Simulation summary

We ran r2SCAN meta-GGA on CaBi2HfO6 (R3) and found that its electron–LO-phonon coupling constant α_e is 2.56, its polaron binding energy E_pol (electron) is 149 meV, its electron polaron effective mass is 1.5 m₀ and its average LO phonon energy is 56 meV.